Simulation summary

According to DFT (r2SCAN), W8NbMo (space group No. 2) (-4.5% biaxial strain in the (001) plane) has a largest Nb–ligand distance in the first coordination shell of 2.819 Å and a lattice strain perpendicular to the (001) planes of 4.286 %.